At the HSE06 + SOC level, conduction electrons in tetragonal BaAg₂Hg₂O₄ in P4/nbm, tetragonal shows a 300 K Seebeck coefficient when doped to 1e+18 carriers per cubic centimeter of -346 uV/K, a 300 K Seebeck coefficient when doped to 1e+19 carriers per cubic centimeter of -162 uV/K and a 300 K Seebeck coefficient when doped to 1e+20 carriers per cubic centimeter of -49 uV/K. According to HSE06 + SOC, conduction electrons in monoclinic Li₂ZnSnS₄ in Pc, monoclinic has a 300 K Seebeck coefficient when doped to 1e+18 carriers per cubic centimeter of -381 uV/K, a 300 K Seebeck coefficient when doped to 1e+19 carriers per cubic centimeter of -194 uV/K, a 300 K Seebeck coefficient when doped to 1e+20 carriers per cubic centimeter of -66 uV/K and a 300 K Seebeck coefficient when doped to 1e+21 carriers per cubic centimeter of -53 uV/K. According to HSE06 + SOC, hole transport in tetragonal Cu₂InBSe₄ in I4̄, tetragonal has a 300 K Seebeck coefficient when doped to 1e+18 carriers per cubic centimeter of 517 uV/K, a 300 K Seebeck coefficient when doped to 1e+19 carriers per cubic centimeter of 328 uV/K, a 300 K Seebeck coefficient when doped to 1e+20 carriers per cubic centimeter of 166 uV/K and a 300 K Seebeck coefficient when doped to 1e+21 carriers per cubic centimeter of 70 uV/K. At the HSE06 + SOC level, conduction electrons in bismuth platinate pyrochlore shows a 300 K Seebeck coefficient when doped to 1e+18 carriers per cubic centimeter of -742 uV/K, a 300 K Seebeck coefficient when doped to 1e+19 carriers per cubic centimeter of -544 uV/K, a 300 K Seebeck coefficient when doped to 1e+20 carriers per cubic centimeter of -347 uV/K and a 300 K Seebeck coefficient when doped to 1e+21 carriers per cubic centimeter of -163 uV/K. At the r²SCAN + SOC level, conduction electrons in tetragonal CuZn₂AlTe₄ in I4̄2m, tetragonal shows a 300 K Seebeck coefficient when doped to 1e+18 carriers per cubic centimeter of -272 uV/K, a 300 K Seebeck coefficient when doped to 1e+19 carriers per cubic centimeter of -146 uV/K, a 300 K Seebeck coefficient when doped to 1e+20 carriers per cubic centimeter of -73 uV/K and a 300 K Seebeck coefficient when doped to 1e+21 carriers per cubic centimeter of -49 uV/K. According to r²SCAN + SOC, hole transport in orthorhombic KLiO in Cmce, orthorhombic has a 300 K Seebeck coefficient when doped to 1e+18 carriers per cubic centimeter of 815 uV/K, a 300 K Seebeck coefficient when doped to 1e+19 carriers per cubic centimeter of 617 uV/K, a 300 K Seebeck coefficient when doped to 1e+20 carriers per cubic centimeter of 418 uV/K and a 300 K Seebeck coefficient when doped to 1e+21 carriers per cubic centimeter of 220 uV/K. At the r²SCAN + SOC level, conduction electrons in inverse spinel dizinc stannate in Imma, orthorhombic shows a 300 K Seebeck coefficient when doped to 1e+18 carriers per cubic centimeter of -314 uV/K, a 300 K Seebeck coefficient when doped to 1e+19 carriers per cubic centimeter of -136 uV/K and a 300 K Seebeck coefficient when doped to 1e+20 carriers per cubic centimeter of -36 uV/K. At the r²SCAN + SOC level, holes in Ag2CuVTe4 in P-42m (remark: The undoped crystal's own electrons and holes change the coefficient by 10 μV/K or more up to 10¹⁸ per cm³ at 600 K and up to 10¹⁹ at 900 K, and the second set's often at heavier doping and lower temperature too. Those values hang on the gap, and on giving electrons and holes the same relaxation time. r2SCAN usually makes a gap too narrow) shows a 300 K Seebeck coefficient when doped to 1e+18 carriers per cubic centimeter of 448 uV/K, a 300 K Seebeck coefficient when doped to 1e+19 carriers per cubic centimeter of 257 uV/K, a 300 K Seebeck coefficient when doped to 1e+20 carriers per cubic centimeter of 115 uV/K and a 300 K Seebeck coefficient when doped to 1e+21 carriers per cubic centimeter of 41 uV/K.